First-principles data

crystal & space group & theory & result \\
\hline
orthorhombic NiGe & #62 & MACE-MPA-0 (machine-learned potential) & volume of the unit cell 109.7 Å³; number of formula units Z 4; volume per atom 13.72 Å³ \\
CaFe4Sb12 & #204 & rVV10 & volume of the unit cell (34 atoms) 805.5 Å³ \\